First-principles data

Cu2SiSe2S (Cmc21) by r2SCAN => mean phonon frequency (Cu) 120 cm-1, mean phonon frequency (Si) 343 cm-1, mean phonon frequency (Se) 165 cm-1, mean phonon frequency (S) 271 cm-1
double perovskite OsLa2LiO6 by r2SCAN => mean phonon frequency (Li) 336 cm-1, mean phonon frequency (La) 126 cm-1, mean phonon frequency (Os) 190 cm-1, mean phonon frequency (O) 404 cm-1
SrCuSe2O6 (C2/c, monoclinic) by r2SCAN => mean phonon frequency (Sr) 124 cm-1, mean phonon frequency (Cu) 211 cm-1, mean phonon frequency (Se) 254 cm-1, mean phonon frequency (O) 428 cm-1
Mo2Cu3O9 (P-1, triclinic) by r2SCAN => mean phonon frequency (Cu) 201 cm-1, mean phonon frequency (Mo) 294 cm-1, mean phonon frequency (O) 438 cm-1
anti-Ruddlesden–Popper Ca4As2O (I4/mmm, tetragonal) by r2SCAN => mean phonon frequency (Ca) 179 cm-1, mean phonon frequency (As) 129 cm-1, mean phonon frequency (O) 346 cm-1
winstanleyite (titanium tellurite) by r2SCAN => mean phonon frequency (Ti) 297 cm-1, mean phonon frequency (Te) 177 cm-1, mean phonon frequency (O) 418 cm-1
TaBaF7 (Pa-3, cubic) by r2SCAN => mean phonon frequency (Ba) 92 cm-1, mean phonon frequency (Ta) 195 cm-1, mean phonon frequency (F) 323 cm-1
GaAg2SbS4 (Pmn21, orthorhombic) by r2SCAN => mean phonon frequency (Ag) 67 cm-1, mean phonon frequency (Ga) 177 cm-1, mean phonon frequency (Sb) 106 cm-1, mean phonon frequency (S) 234 cm-1
HfMn3Ba4O12 (R-3m, rhombohedral) by r2SCAN+U => mean phonon frequency (Ba) 105 cm-1, mean phonon frequency (Mn) 343 cm-1, mean phonon frequency (Hf) 164 cm-1, mean phonon frequency (O) 413 cm-1
CaB3F12 (P63/m, hexagonal) by r2SCAN => mean phonon frequency 401 cm-1, Debye temperature of the mean phonon frequency 769 K, widest phonon gap 252 cm-1, zero point energy 74.6 meV/atom, isochoric specific heat at 298 K 0.951 J/(g K)
MnCa6O8 (Fm-3m, cubic) by r2SCAN+U => mean phonon frequency (Ca) 242 cm-1, mean phonon frequency (Mn) 310 cm-1, mean phonon frequency (O) 389 cm-1
HoK3Si2O7 (P63/mcm, hexagonal) by r2SCAN => mean phonon frequency (K) 130 cm-1, mean phonon frequency (Ho) 147 cm-1, mean phonon frequency (Si) 596 cm-1, mean phonon frequency (O) 455 cm-1